DFT results

r2SCAN+U predicts that orthorhombic Mn2CrNpO8 (space group Cmm2) has a cell volume of 263.3 Å³ and a number of formula units Z of 2.
vdW-DF-cx predicts that TaSnPtS6 (space group P3m1) has a cell volume of 180.7 Å³ and a number of atoms in the cell of 9.
MACE-MPA-0 (machine-learned potential) gives orthorhombic MgIr2O6 (space group Cmmm) a cell volume of 399.8 Å³, a number of atoms in the cell of 36 and a volume per atom of 11.11 Å³.
r2SCAN gives Li3NpSe4 (space group P2/c) a cell volume (Z = 2) of 348.8 Å³.
PBEsol gives trigonal RuIrPd (space group P3m1) a cell volume (Z = 2) of 83.75 Å³ and a volume per atom of 13.96 Å³.
PBEsol gives orthorhombic TiV2Fe (space group Immm) a cell volume (8 atoms) of 101.6 Å³.
PET-MAD-S 1.6 (machine-learned potential) gives sulvanite-type Cu3NbS4 a cell volume of 166.3 Å³ and a number of atoms in the cell of 8.
PBE gives rhombohedral Ag2BiNbO6 (space group R3) a cell volume (hexagonal axes) of 433.0 Å³ and a number of formula units Z of 3.